Calculated properties

r2SCAN predicts that PrNdNb2O8 (I-4) (remark: 4f levels left out) has an energy above the convex hull of 1 meV atom⁻¹ and a density of 6.06 g/cm³. r²SCAN+rVV10 predicts that Ba$_{2}$GeS$_{4}$ (Pnma, #62) has an energy above the convex hull of 15 meV atom⁻¹, a cohesive energy of the solid of 4.70 eV/atom and a density of 4.20 g/cm³. Experiment gives it a density of 4.185 g/cm³ (orthorhombic, calculated from X-ray cell). r2SCAN predicts that RbHgF4 (C2/c) has an energy above the convex hull of 0.0 meV atom⁻¹, a cohesive energy of the solid of 2.71 eV/atom, a density of 5.44 g/cm³ and a formation energy with SOC of -1.933 eV/atom. r²SCAN+rVV10 predicts that Na$_{3}$Li$_{2}$TlI$_{6}$ (C2/m, #12) has an energy above the convex hull of 35 meV atom⁻¹, a cohesive energy of the solid of 2.75 eV/atom, a density of 4.43 g/cm³ and a formation energy with SOC of -1.252 eV/atom. r2SCAN predicts that Gd$_{6}$MoO$_{12}$ (R$\bar{3}$, #148) has an energy above the convex hull of 0.0 meV atom⁻¹, a cohesive energy of the solid of 6.81 eV/atom and a density of 7.65 g/cm³. r²SCAN+U gives MnTcO4Br (C2/m) an energy above the convex hull of 12 meV atom⁻¹ and a density of 3.61 g/cm³. r²SCAN+rVV10 predicts that (NH4)2B12H12 (Fm-3) has an energy above the convex hull of 0.0 meV atom⁻¹, a cohesive energy of the solid of 4.15 eV/atom and a density of 0.95 g/cm³. r²SCAN+rVV10 predicts that K$_{2}$PbSnCl$_{6}$ (R3, #146) has an energy above the convex hull of 45 meV atom⁻¹, a cohesive energy of the solid of 3.32 eV/atom, a density of 3.26 g/cm³ and a formation energy with SOC of -1.662 eV/atom. r2SCAN predicts that Eu$_{2}$Mg(BO$_{3}$)$_{2}$ (C2/m, #12) has an energy above the convex hull of 0.0 meV atom⁻¹, a cohesive energy of the solid of 6.23 eV/atom and a density of 5.98 g/cm³. r²SCAN+U gives LiCaPuF$_{8}$ (C2, #5) an energy above the convex hull of 50 meV atom⁻¹ and a density of 5.14 g/cm³. r²SCAN+rVV10 predicts that KLa$_{2}$CuSe$_{4}$ (Cmcm, #63) has an energy above the convex hull of 7 meV atom⁻¹, a cohesive energy of the solid of 4.86 eV/atom and a density of 5.10 g/cm³. r2SCAN predicts that Rb$_{3}$Hg$_{2}$F$_{7}$ (I4/mmm, #139) has an energy above the convex hull of 4 meV atom⁻¹, a cohesive energy of the solid of 3.07 eV/atom, a density of 5.56 g/cm³ and a formation energy with SOC of -2.282 eV/atom.